Calculated properties

YbS2Cl2 (P-1) by hybrid DFT (HSE06) → calculated energy gap 0.00 eV
K4SnSe4 (Pnma, #62) by hybrid DFT (HSE06) → calculated energy gap 2.67 eV